Simulation summary

Calculations on KYHfTiO₆ (F-43m) with MS1 yield a unit cell volume of 505.1 Å³ and a number of atoms in the cell of 40. With LDA, we obtain for Cd2Zn2S3Se (P3m1) a unit cell volume of 174.4 Å³ and a number of formula units Z of 1. Calculations on Ta₅Rh intermetallic (Cmmm) with HSE06 yield a unit cell volume of 205.9 Å³, a number of atoms in the cell of 12 and a volume per atom of 17.16 Å³. Calculations on LuYO2Cl2 (Pmmn) with r2SCAN yield a unit cell volume of 231.2 Å³, a number of formula units Z of 2 and a volume per atom of 19.27 Å³. Calculations on rock-salt AlN with PET-OMat-S+D3(BJ) (machine-learned potential) yield a unit cell volume (8 atoms) of 65.32 Å³ and a volume per atom of 8.165 Å³. Calculations on Zn₂GeGa₅ (P3m1) with PBEsol yield a unit cell volume of 158.9 Å³ and a number of formula units Z of 1. With r2SCAN+U+rVV10, we obtain for MnTi₂Cl₆ (manganese titanium chloride) (P-3m1) a unit cell volume of 205.9 Å³ and a number of atoms in the cell of 9. With rev-vdW-DF2, we obtain for Li₂MgF₄ (lithium magnesium fluoride) (Cmmm) a volume of the unit cell (Z = 2) of 145.6 Å³ and a volume per atom of 10.40 Å³.